Simulation summary

Crystal & Symmetry & Method & Result \\
\hline
Mo$_6$AlGe & #115 & r²SCAN & unit cell volume (16 atoms) 241.1 Å³ \\
Li$_2$GeBr$_4$ & #139 & PET-MAD-S 1.6 (machine-learned potential) & unit cell volume (Z = 2) 416.7 Å³ \\
SrPtSi & P213 & r²SCAN+rVV10 & unit cell volume (12 atoms) 272.9 Å³ \\
Sn$_3$Si$_5$ & #6 & GGA-PBE & unit cell volume 205.8 Å³; number of formula units Z 1; volume per atom 25.72 Å³ \\
famatinite-type In3GaAs4 & I-42m & PET-OMat-S+D3(BJ) (machine-learned potential) & unit cell volume (16 atoms) 433.5 Å³ \\
Zr$_2$RuVN$_4$ & #156 & MS-B86bl & unit cell volume 86.58 Å³; number of formula units Z 1; volume per atom 10.82 Å³ \\
FeC$_4$N$_6$ & #136 & GGA-PBEsol & unit cell volume (22 atoms) 292.2 Å³ \\
LiAgMn$_2$O$_5$ & #12 & r²SCAN+U & unit cell volume 427.0 Å³; number of atoms in the cell 36; volume per atom 11.86 Å³ \\
CuMg$_2$GaS$_4$ & #121 & r²SCAN & unit cell volume (16 atoms) 329.6 Å³ \\
Mg4IrAuSn2 & P-6m2 & rVV10 & unit cell volume 167.3 Å³; number of atoms in the cell 8 \\
Ba$_5$BiAsO$_2$ & #8 & HSE & unit cell volume 596.2 Å³; number of formula units Z 2 \\
TiRuAuSn & I-4m2 & PET-OMAD-S (machine-learned potential) & unit cell volume 129.6 Å³; number of formula units Z 2 \\
LaHgSbS & #166 & MACE-MPA-0 (machine-learned potential) & unit cell volume (hexagonal axes, Z = 6) 695.0 Å³ \\
NaSbO$_3$ & #161 & LDA & unit cell volume (hexagonal axes, 30 atoms) 336.7 Å³ \\
ThMo$_6$Te$_6$Se$_2$ & #148 & r²SCAN+rVV10 & unit cell volume (hexagonal axes) 1069 Å³; number of formula units Z 3 \\
La2Hg6SiGe & Amm2 & GGA-PBEsol & unit cell volume (20 atoms) 465.2 Å³; volume per atom 23.26 Å³ \\